Calculated properties

Mo4Pd (Fmmm) by HSE03 => volume per atom 15.2 Å^3/atom